Calculated properties

## O3-type KCrO2, u: 5.7, double counting: following, kelvin: 600
PBEsol+DMFT at 600 K with U = 5.7 eV results
magnetic-ion character at the poorer band edge in DMFT, set to 0 if gapless or if a wide band determines the gap: 79 %

## HfOS (R-3m)
r2SCAN meta-GGA results
crystal density: 7.36 g/cm3
energy relative to competing phases: 55 meV/atom

## HfNiGe (F-43m)
DFT (PBEsol) results
Voigt–Reuss–Hill shear modulus: 90.56 GPa
Young's modulus (Voigt–Reuss–Hill average): 228.3 GPa
c11: 273.9 GPa
c12: 101.4 GPa
c44: 93.54 GPa
maximum phonon frequency at Γ (simulation cell): 252.2 cm-1

## Hf2NbCN2 (No. 156)
vdW-DF-cx results
average DOS within approximately ±0.2 eV of the Fermi level: 0.286 states/eV per atom